First-principles data

[r2SCAN] Ba1 Hf1 O6 Sr1 Zr1 [P4/nmm]: cell volume = 288.6 Å³, number of formula units Z = 2